DFT results

r²SCAN gives SrCrRhP2 [I-4m2] an energy above hull (E_hull) of 0.0 meV atom⁻¹, an atomisation energy per atom of 4.47 eV/atom, a D(E_F) of 0.34 per eV per atom, a bare electronic specific heat coefficient γ of 4.05 mJ/(mol K²) and a mass density of 5.46 g/cm3.
PBEsol+DMFT predicts that Y2MnFe3Al4C2 [Fmmm] has a γ_el of 25.82 mJ/(mol K²).
r²SCAN predicts that Cu2HfTe3 [C2/m] has a constant-volume heat capacity at 50 K of 66.0 J/(mol K), a constant-volume heat capacity at 100 K of 115.8 J/(mol K), a constant-volume heat capacity at 200 K of 139.8 J/(mol K), a constant-volume heat capacity at 298 K of 145.2 J/(mol K), a constant-volume heat capacity at 600 K of 148.2 J/(mol K) and a constant-volume heat capacity at 1000 K of 149.4 J/(mol K).
r²SCAN predicts that BaPtP2 [Cm] has an energy above hull (E_hull) of 92 meV atom⁻¹, an atomisation energy per atom of 4.63 eV/atom, a D(E_F) of 0.03 per eV per atom, a bare electronic specific heat coefficient γ of 0.28 mJ/(mol K²), a mass density of 6.81 g/cm3 and a ΔE_f with SOC of -0.996 eV/atom.
r2SCAN, harmonic predicts that Mg4Al3Cr4SbS16 [P2/m] (element: Sb) has an upper-to-lower edge frequency ratio of the lowest phonon band gap (r2SCAN, 1 if no gap) of 1, a vibrational zero-point energy at the r²SCAN level of 46.7 meV atom⁻¹, a vibrational contribution to the entropy at 298 K using the r²SCAN functional of 672 J/(mol K), an average vibrational frequency of Sb (r2SCAN) of 123 cm-1, a mean force constant of Sb (r2SCAN) of 143 N/m and a 1D u_rms(Sb) at 0 K (r2SCAN) of 0.0382 angstrom.
harmonic phonons in HSE06+D3 (as a correction to r2SCAN+rVV10's) gives In3Te4 [R-3m] a high-to-low edge ratio of the lowest-lying vibrational band gap with the HSE06 hybrid functional (1 for a gapless spectrum) of 1, a HSE06 zero-point energy of 18.5 meV atom⁻¹, a vibrational entropy at 298 K (HSE06) of 325.5 J/(mol K) and a HSE06 harmonic constant-volume heat capacity C_V at 298 K of 170.8 J/(mol K).
r²SCAN gives CaPdAg3 [P21/m] an energy above hull (E_hull) of 65 meV atom⁻¹, an atomisation energy per atom of 3.21 eV/atom, a D(E_F) of 0.31 per eV per atom, a bare electronic specific heat coefficient γ of 3.70 mJ/(mol K²) and a mass density of 8.26 g/cm3.
PBEsol+DMFT gives the (100) surface of HfCoSi [P4/nmm] (5.5 Å film) a γ_el of 11.934 mJ/(mol K²).
r2SCAN+U predicts that FeScIrO6 [P-31c] has a constant-volume heat capacity at 50 K of 18.9 J/(mol K), a constant-volume heat capacity at 100 K of 60.3 J/(mol K), a constant-volume heat capacity at 200 K of 130.5 J/(mol K), a constant-volume heat capacity at 298 K of 169.2 J/(mol K), a constant-volume heat capacity at 600 K of 207.9 J/(mol K) and a constant-volume heat capacity at 1000 K of 217.8 J/(mol K).
r²SCAN predicts that LaMg2Au4Al [R-3m] has an energy above hull (E_hull) of 90 meV atom⁻¹, an atomisation energy per atom of 3.73 eV/atom, a D(E_F) of 0.39 per eV per atom, a bare electronic specific heat coefficient γ of 7.36 mJ/(mol K²), a mass density of 10.31 g/cm3 and a ΔE_f with SOC of -0.669 eV/atom.
PBEsol+DMFT predicts that Fe2CoSi [I4/mmm] has a γ_el of 90.28 mJ/(mol K²).
r2SCAN+rVV10 gives a-(TeO2)0.8(Li2O)0.15(TiO2)0.05 (remark: a learned potential made the glass) a phonon entropy S_ph (T = 300 K) of 2.79 k_B per atom and a ZPVE of 63.1 meV atom⁻¹.